We ran DFT-PBEsol on Ge1 Ni2 Si1 (space group P2₁/m) and found that its volume of the unit cell is 99.83 Å³ and its number of formula units Z is 2.

We ran DFT-PBE on Fe1 Ge6 Sc10 Sn1 (space group P3̄1m) and found that its cell volume V (18 atoms) is 354.8 Å³.

We ran N12-SX on Cd2 Mg1 S3 (space group P3̄m1) and found that its unit cell volume is 115.2 Å³ and its number of formula units Z is 1.

When Ti2Mo (space group I4/mmm) is calculated with DFT (r2SCAN), the volume of the unit cell (6 atoms) is 98.63 Å³ and the volume per atom is 16.44 Å³.

We ran DFT (r2SCAN) on O8 Ti1 Zr3 (space group Pc) and found that its unit cell volume is 268.3 Å³, its number of formula units Z is 2 and its volume per atom is 11.18 Å³.

We ran r2SCAN+rVV10 on ordered SnTe₀.₈₇₅Se₀.₁₂₅ (space group R3m) and found that its unit cell volume (hexagonal axes) is 1510 Å³ and its number of atoms in the cell is 48.

When Al1 O4 P1 (space group I4̄) is calculated with PET-OMat-S (machine-learned potential), the unit cell volume (Z = 2) is 193.1 Å³.

We ran DFT (r2SCAN) on Mn1 P1 Se4 (space group I4̄) and found that its volume of the conventional unit cell is 318.1 Å³, its number of atoms in the cell is 12 and its volume per atom is 26.51 Å³.